Computed values

- silver bismuth telluride [R-3m, no. 166], started as P-3m1: RPA@r2SCAN (remark: doubtful: it includes the strain energy of another functional's geometry) relative energy vs. the R3m polymorph -176.8 meV per atom